Calculated properties

## Ba2 Cd1 O6 U1 [C2/m, monoclinic]
r²SCAN results
m*<sub>h</sub>,b: 0.79 m0
effective mass of holes in the c direction: 1.1 m0
effective hole mass m<sub>h</sub> along the reciprocal axis a*: 17 m0

## SrPd3Au2 [P6/mmm], La substituting for Sr, 1 in 6
r²SCAN results
density of states within about 0.4 eV of the Fermi energy: 0.487 states/eV per atom